We ran PET-OMAD-S (machine-learned potential) on Au2SrSiSe4 in I222 (remark: doubtful: it relaxed to a cell whose proportions differ from the given one's by over 8%) and found that its E_f is -0.7 eV per atom.
We ran r²SCAN+U on FeCa2O4 in Cmce and found that its E_f is -2.5 eV per atom.
We ran r²SCAN on WYN3 in Cmcm and found that its E_f is -1.2 eV per atom.
When NiRh4 in Immm is calculated with GGA-PBEsol, the E_f is 0.0 eV per atom.
We ran MS1 on HgBa2As2 in Cmc21 (remark: doubtful: it includes the strain energy of another functional's geometry) and found that its E_f is -1.0 eV per atom.
When GaTaHfC in P-3m1 is calculated with r²SCAN, the E_f is -0.7 eV per atom.
We ran LAK on AlPdCaSi2 in I-4m2 and found that its E_f is -0.5 eV per atom.
When InBa2Te4 in P-1 is calculated with r²SCAN+rVV10, the E_f is -1.4 eV per atom.
We ran TM on KLaSn2O6 in C2/m and found that its E_f is -2.1 eV per atom.
When PtBa2O4 in Cmmm is calculated with GGA-PBEsol, the E_f is -1.8 eV per atom.
We ran r²SCAN on Ga2SrBaSe5 in P63/m and found that its E_f is -1.3 eV per atom.
We ran r²SCAN on a configurationally random alloy of (Ga0.25Al0.75)2O3 in C2/m and found that its E_f is -3.0 eV per atom.
When Bi3Ga3Y10 in P-62m is calculated with r²SCAN, the E_f is -0.7 eV per atom.
When CdCu2SiTe2S2 in Fmm2 is calculated with r²SCAN+rVV10, the E_f is -0.4 eV per atom.
We ran r²SCAN+U on Ni2CsF6 in Fd-3m and found that its E_f is -2.4 eV per atom.
We ran r²SCAN+U on VTiBa2O6 in I4/mmm and found that its E_f is -3.1 eV per atom.
We ran r²SCAN on Sr2LaAu in Amm2 and found that its E_f is -0.4 eV per atom.
When PuCdKCl6 in P-31c is calculated with r²SCAN+rVV10, the E_f is -2.1 eV per atom.
We ran GGA-PBEsol on Al4NiYGe2 in R-3m and found that its E_f is -0.5 eV per atom.
When PuLaTl2S4 in P2/m is calculated with r²SCAN+rVV10, the E_f is -1.6 eV per atom.
When NpCuSbO in P4/nmm is calculated with GGA-PBEsol, the E_f is -1.2 eV per atom.
We ran LDA on Pt5Co2B2 in P-3m1 and found that its E_f is 0.0 eV per atom.
When Mo2Nb3IrTe8 in Cm is calculated with r²SCAN+rVV10, the E_f is -0.3 eV per atom.
We ran r²SCAN on Fe14RhIr in P4/mmm and found that its E_f is -0.1 eV per atom.